## Sb4O4(SO4)(OH)2 [Pca21], O vacancy, site 4a at 0.12 0.49 0.59
HSE06 results
remark: further charges may be stable
(0/+2) charge transition level above the VBM: 2.24 eV
(0/+2) charge transition level below the CBM: 2.41 eV
(-2/0) charge transition level above the VBM: 3.06 eV
(-2/0) charge transition level below the CBM: 1.58 eV

## La$_6$CoPd$_2$ [P2$_1$/c]
r²SCAN results
Drude plasma energy ħΩ_p: 1.70 eV
v$_F$,rms: 1.81 ×10⁵ m/s
ρ·λ: 33.8 ×10⁻¹⁶ Ω m²
lowest Drude plasma frequency: 1.53 eV
highest plasma frequency ω$_p$ in any direction: 1.86 eV
resistivity–mean free path product along the best axis: 28.5 ×10⁻¹⁶ Ω m²

## La2MgRh3P4 [P-4m2]
r²SCAN results
N_5d(E$_F$) of La in states/(eV·La atom): 0.31
N_4f(E$_F$) of La in states/(eV·La atom): 0.087
N_4d(E$_F$) of Rh in states/(eV·Rh atom): 0.43
N_3p(E$_F$) of P in states/(eV·P atom): 0.24

## Li$_3$Sb(110)/Mg$_2$Ge(110), lattice match 2
r2SCAN+rVV10 results
work per unit area to separate the interface into two free surfaces: 1.62 J m-2
minimum atom–atom distance between film and substrate: 2.65 Å
interface dipole Δ: 0.0299 eV

## Sr2CoCmO6 [P-1]
HSE06 results
calculated band gap: 1.2 eV

## Cu$_2$TlBSe$_4$ [I-4]
GGA-PBEsol results
lowest zone-center optical phonon frequency (negative if imaginary): 51.12 1/cm

## CaCuP$_2$O$_7$ [P2$_1$/c], at 600 K
r²SCAN results
wavenumber below which vibrational modes carry 50% of the heat current: 65 1/cm
wavenumber below which vibrational modes carry 90% of the heat current: 209 1/cm

## Y$_2$Pd$_2$Si$_3$ [Cmcm]
r²SCAN results
product of resistivity and electron mean free path along the least favourable axis: 38.9 ×10⁻¹⁶ Ω m²

## Fe$_2$AsP$_3$ [Pm]
r²SCAN results
P 3p electron count per atom (filled states): 3.4
P 3p-band center vs. VBM (occupied states): -3.84 eV

## NbTa$_3$C$_2$ [C2/m], -1.5% biaxial strain in the (001) plane
GGA-PBEsol results
DOS within ~0.4 eV of E$_F$: 0.332 states/eV per atom
strain-induced change in total energy: 10.41 meV per atom
average in-plane normal stress (+ tensile, − compressive): -8.004 GPa

## LaAuZn [P63/mmc]
r²SCAN results
ε′(633 nm): -11
imaginary part of the dielectric constant at a wavelength of 633 nm: 11

## Ca$_3$Sc$_2$Bi$_4$ [C2/m]
r2SCAN+rVV10 results
DOS at the Fermi level (SOC included): 0.13 per eV per atom

## svyatoslavite (CaAl$_2$Si$_2$O$_8$)
r²SCAN results
ε(0): 6
measured: CaAl2Si2O8 (anorthite, P-1): static permittivity = 7.4 (ceramic, microwave frequency)

## CaSi(BO$_3$)$_2$ [R-3], O self-interstitial, in the growth that favours it most
r2SCAN with HSE06 band edges results
formation energy (E$_F$ = E$_g$/2): 2.77 eV

## ZrW$_2$O$_8$ [P2$_1$3]
r²SCAN results
remark: signs depend on the cell's orientation
piezoelectric stress coefficient e$_{14}$: 0.17 C/m2

## FeMoO3 [R-3]
r2SCAN+U results
net magnetisation per magnetic atom with non-collinear spins allowed: 0.00 μB

## Mn$_3$Co$_4$Si [I4/mmm]
r2SCAN+DMFT at 600 K with a fixed double counting, paramagnetic results
DMFT-calculated electronic gap of the paramagnet: 0.0 eV
largest single-axis instantaneous local moment from dynamical mean-field theory: 3.48 μB
maximum single-axis long-lived local moment of the paramagnetic phase from DMFT: 3.25 μB

## amorphous Sn–O (33.3 at.% Sn and 66.7 at.% O), P-on-Sn substitution
HSE06 results
remark: this method failed its lab check; a learned potential made the glass; only 2 of 6 sites gave a value
standard deviation over sites of the +1/0 transition level above the valence band edge: 0.19 eV
standard deviation over sites of the 0/-1 transition level above the valence band edge: 0.17 eV
standard deviation over sites of the +1/-1 transition level above the valence band edge: 0.18 eV

## CoRu$_2$S$_6$ [Pca2$_1$]
r2SCAN+rVV10 results
volumetric mass density: 5.76 g/cc
E$_{hull}$ (compound itself excluded from the hull): 5 meV per atom
E$_{coh}$ per atom: 4.75 eV per atom
density of states at the Fermi energy: 0.12 per eV per atom

## Ca$_4$ZnGa$_3$ [Pmm2]
r²SCAN results
spectral reflectance R(λ) at 450 nm: 55 %
spectral reflectance R(λ) at 550 nm: 54 %
spectral reflectance R(λ) at 633 nm: 64 %
spectral reflectance R(λ) at 650 nm: 64 %

## Tb5Tl3 [P63/mcm]
r²SCAN results
total mag. moment w/o 4f contribution: 0.00 μB per formula unit

## Ag$_2$MnAlTe$_4$ [I-4], at 300 K
r2SCAN+rVV10 results
wavenumber below which vibrational modes carry 50% of the heat current: 20 1/cm
wavenumber below which vibrational modes carry 90% of the heat current: 65 1/cm

## Sc$_2$Ir$_5$P$_2$ [P4/mmm]
PBEsol with spin–orbit coupling results
electron-phonon coupling strength: 0.24
partial λ of the lowest three phonon branches relative to λ$_{tot}$: 14 %
T$_c$: 0.00 K
anisotropic superconducting transition temperature: 0.00 K
electronic heat capacity coefficient renormalised by electron-phonon coupling: 9.5 mJ/(K² mol of formula units)
density of states at the Fermi level for both spins: 0.36 per eV per atom

## CaPbCr$_2$O$_8$ [P-3m1]
r²SCAN results
mean Bader effective charge Q$_B$ of Ca: 1.67 e
mean Bader effective charge Q$_B$ of Pb: 1.59 e
mean Bader effective charge Q$_B$ of Cr: 2.20 e
mean Bader effective charge Q$_B$ of O: -0.96 e